Computed values

MgSr₅S₆ (space group C2/m), -1.2% uniaxial strain along [010] by HSE → longest Mg bond length in the first coordination shell 2.802 Å, average transverse strain 0.305 %
Ag₆Ti₂HfMg₃ (space group Cmmm) by r²SCAN → longest Mg bond length in the first coordination shell 3.087 Å
Mg₂GeSiO₆ (space group Cc), +2.4% uniaxial strain along [001] by r²SCAN → longest Mg bond length in the first coordination shell 2.541 Å, average transverse strain -0.344 %